Simulation summary

r2SCAN+U gives AgMgVCl6 [P-31c] a field gradient Vzz (V) of 7.53 ×10²¹ V/m², a field gradient's asymmetry (V) of 0.02, a quadrupole coupling size (V) of 9.47 MHz, a highest NQR line (V) of 2.03 MHz, a field gradient Vzz (Cl) of -9.20 ×10²¹ V/m² and a field gradient's asymmetry (Cl) of 0.81.
r2SCAN+U predicts that WU₃Rb₂O₁₂ [C2/m] has a field gradient Vzz (Rb) of 0.61 ×10²¹ V/m², a field gradient's asymmetry (Rb) of 0.13, a quadrupole coupling size (Rb) of 1.98 MHz, a highest NQR line (Rb) of 0.994 MHz, a field gradient Vzz (W) of 3.61 ×10²¹ V/m² and a field gradient's asymmetry (W) of 0.23.
r²SCAN gives InNi₂Sr₂ [Immm] a field gradient Vzz (Sr) of -5.98 ×10²¹ V/m², a field gradient's asymmetry (Sr) of 0.85, a quadrupole coupling size (Sr) of 44.1 MHz, a highest NQR line (Sr) of 6.90 MHz, a field gradient Vzz (Ni) of -0.71 ×10²¹ V/m² and a field gradient's asymmetry (Ni) of 0.53.
r2SCAN+rVV10 predicts that C₁₆H₂₄B₂P₂ [P1̄] has a field gradient Vzz (B) of 1.04 ×10²¹ V/m², a field gradient's asymmetry (B) of 0.07, a quadrupole coupling size (B) of 1.02 MHz, a highest NQR line (B) of 0.510 MHz, a field gradient Vzz (P) of -8.18 ×10²¹ V/m² and a field gradient's asymmetry (P) of 0.05.
r²SCAN predicts that ScSO₄Cl [P4/nmm] has a field gradient Vzz (Sc) of 4.65 ×10²¹ V/m², a field gradient's asymmetry (Sc) of 0.00, a quadrupole coupling size (Sc) of 24.8 MHz, a highest NQR line (Sc) of 5.31 MHz, a field gradient Vzz (S) of 1.26 ×10²¹ V/m² and a field gradient's asymmetry (S) of 0.00.
r²SCAN predicts that Ca2ScInO [P4/mmm] has a field gradient Vzz (O) of 2.49 ×10²¹ V/m², a field gradient's asymmetry (O) of 0.00, a quadrupole coupling size (O) of 1.54 MHz and a highest NQR line (O) of 0.462 MHz.
r²SCAN gives AcInIO6 [P312] a field gradient Vzz (In) of 5.58 ×10²¹ V/m², a field gradient's asymmetry (In) of 0.00, a quadrupole coupling size (In) of 104 MHz, a highest NQR line (In) of 17.4 MHz, a field gradient Vzz (Ac) of -15.8 ×10²¹ V/m² and a field gradient's asymmetry (Ac) of 0.00.
r²SCAN gives V3FeRh2 [Cmmm] a field gradient Vzz (Fe) of -0.34 ×10²¹ V/m² and a field gradient's asymmetry (Fe) of 0.39.
r2SCAN+U gives silver hollandite (Mn₄AgO₈) a field gradient Vzz (Ag) of 15.3 ×10²¹ V/m², a field gradient's asymmetry (Ag) of 0.00, a field gradient Vzz (Mn) of 1.57 ×10²¹ V/m², a field gradient's asymmetry (Mn) of 0.66, a quadrupole coupling size (Mn) of 12.5 MHz and a highest NQR line (Mn) of 3.51 MHz.
r²SCAN predicts that BiCeLi₂S₄ [P2/m] has a field gradient Vzz (Bi) of 2.00 ×10²¹ V/m², a field gradient's asymmetry (Bi) of 0.27, a quadrupole coupling size (Bi) of 20.4 MHz and a highest NQR line (Bi) of 3.37 MHz.
r²SCAN gives Cd₂LiNaCl₆ [R3] a field gradient Vzz (Na) of 0.22 ×10²¹ V/m², a field gradient's asymmetry (Na) of 0.00, a quadrupole coupling size (Na) of 0.564 MHz, a highest NQR line (Na) of 0.282 MHz, a field gradient Vzz (Li) of 0.011 ×10²¹ V/m² and a field gradient's asymmetry (Li) of 0.00.
r2SCAN+rVV10 gives chalcopyrite LiGaTe2 [I-42d] a field gradient Vzz (Li) of 0.054 ×10²¹ V/m², a field gradient's asymmetry (Li) of 0.00, a quadrupole coupling size (Li) of 0.052 MHz, a highest NQR line (Li) of 0.026 MHz, a field gradient Vzz (Ga) of 0.42 ×10²¹ V/m² and a field gradient's asymmetry (Ga) of 0.00.
r2SCAN+rVV10 gives V₂NbSe₆ [C2/m] a field gradient Vzz (Nb) of -7.05 ×10²¹ V/m², a field gradient's asymmetry (Nb) of 0.05, a quadrupole coupling size (Nb) of 54.6 MHz, a highest NQR line (Nb) of 9.09 MHz, a field gradient Vzz (V) of -2.97 ×10²¹ V/m² and a field gradient's asymmetry (V) of 0.85.
r²SCAN predicts that CoP₂ [P2₁/c] has a field gradient Vzz (Co) of -4.50 ×10²¹ V/m², a field gradient's asymmetry (Co) of 0.88, a quadrupole coupling size (Co) of 45.7 MHz and a highest NQR line (Co) of 8.98 MHz.
r2SCAN+rVV10 gives HfTe5 [Cm] a field gradient Vzz (Hf) of -6.91 ×10²¹ V/m², a field gradient's asymmetry (Hf) of 0.69, a quadrupole coupling size (Hf) of 563 MHz and a highest NQR line (Hf) of 115 MHz.
r²SCAN predicts that Y5BiP4 [R-3m] has a field gradient Vzz (Bi) of -23.3 ×10²¹ V/m², a field gradient's asymmetry (Bi) of 0.00, a quadrupole coupling size (Bi) of 238 MHz and a highest NQR line (Bi) of 39.7 MHz.